Simulation summary

Formula & Space group & Theory & Remark & Result \\
\hline
RbFeSe₂ & C2/c & r2SCAN+rVV10 & - & magnetic moment 0.00 μB per formula unit \\
CoZn & Pm-3m & AM05 & doubtful & magnetic moment per formula unit 0.61 μB \\
Ag2InGaO4 & P2/m & DFT-r2SCAN & - & total spin moment per formula unit 0.00 μB \\
AlVTe₂O₈ & P2₁/c & r2SCAN+D4 & - & net moment per formula unit 0.00 μB \\
V5P2N & Pbam & DFT-r2SCAN & - & magnetic moment 0.00 μB per formula unit \\
Ni(SCN)₂ & C2/m & r2SCAN+rVV10 & - & total spin moment 0.00 μB per formula unit \\
ThFeAl & Imma & DFT-r2SCAN & - & net moment per formula unit 0.00 μB \\
SrHfSiO₅ & C2/c & DFT-r2SCAN & - & total magnetic moment per formula unit 0.00 μB \\
Ni2SiO4 & Fd-3m & DFT-r2SCAN & in its own antiferromagnetic order & total magnetic moment per formula unit 0.00 μB \\
HgHfO₃ & Pnma & DFT-PBEsol & - & net moment 0.00 μB/formula unit \\
FeGa₂Ge & P2₁/c & DFT-r2SCAN & - & total magnetic moment 0.00 μB per formula unit \\
HfTiCl₄ & Cm & r2SCAN+D4 & - & net magnetic moment 0.00 μB/formula unit \\
Ra2BaTiO5 & Fmmm & DFT-r2SCAN & - & magnetic moment per formula unit 0.00 μB \\
CdBeTe₂ & I-42d & DFT-HSE06 & - & net moment 0.00 μB/formula unit \\
FeB₃ & P2₁/m & DFT-r2SCAN & - & net moment per formula unit 0.00 μB \\
Mn₂CdZn & P4/mmm & revTPSS & another spin order may be lower & magnetic moment per formula unit 6.75 μB \\
BiZr₃Te₂ & P-62m & r2SCAN+rVV10 & - & net magnetic moment 0.00 μB per formula unit \\
Sc₄Fe₃In₁₆ & P4/mmm & DFT-r2SCAN & - & magnetic moment per formula unit 0.00 μB \\
Mn₂CuCoGe₂ & P-6m2 & PW91 & another spin order may be lower & net moment 5.95 μB/formula unit \\
Ni₄ZnO₈ & R-3m & WC & other calculations of this phase find no net moment & net magnetic moment 1.77 μB/formula unit \\
CoRu₂Cu & P4/mmm & r2SCAN-L & doubtful; another spin order may be lower & total spin moment per formula unit 1.20 μB \\
Zr4Co2In3Ga2 & P2/m & DFT-r2SCAN & - & net magnetic moment 0.00 μB per formula unit \\
Ca₃EuNi₄Ge₃ & Cmcm & PBE+U & another spin order may be lower & net magnetic moment 7.05 μB per formula unit \\
IrO₃ & P6₃22 & DFT-r2SCAN & - & net magnetic moment 0.00 μB per formula unit \\
CrCo₄Ga₃ & P4/mmm & DFT-r2SCAN & other calculations of this phase find no net moment & total spin moment per formula unit 3.88 μB \\
RbGdMo₂O₈ & P-3m1 & DFT-r2SCAN & - & magnetic moment 7.00 μB/formula unit \\
MnCo4In11 & P2/m & DFT-r2SCAN & the magnetic order is undecided & total spin moment 6.19 μB/formula unit \\
ScCl₃ & R-3 & r2SCAN+rVV10 & - & total magnetic moment 0.00 μB per formula unit \\
Cu₂ReCl₆ & P321 & r2SCAN+rVV10 & - & net magnetic moment 0.00 μB/formula unit \\
GdAl(BO3)2 & Ibam & DFT-r2SCAN & the magnetic order is undecided & total spin moment 0.00 μB/formula unit \\
CoPd₂Ni₂ & I4mm & DFT (LDA) & another spin order may be lower & net magnetic moment 3.75 μB per formula unit \\
InMo₄O₆ & P4/mbm & DFT-r2SCAN & - & magnetic moment 0.00 μB per formula unit \\